CdAlSbTe in R3m; HISS; band gap calculated with HISS 2.05 eV; calculated smallest vertical gap relative to the band gap Eg, both from HISS 0.00 eV